First-principles data

When TiCuP (Pnma) is calculated with DFT (r2SCAN), the ħω_p (intraband, unscreened) is 2.35 eV, the minimum Drude plasma frequency over polarization directions is 2.24 eV, the position of the lowest plasmon resonance is 19.65 eV, the solar energy absorption of an opaque layer is 47 %, the visible light transmission (VLT) through a 10 nm film is 31 % and the bandwidth of hyperbolic dispersion is 0.00 eV.